| Crystal | Space group | Functional | Total spin moment [μB/formula unit] |
|---|---|---|---|
| orthorhombic O$_{3}$W | Pbcm, #57 | HSE06 | 0.00 |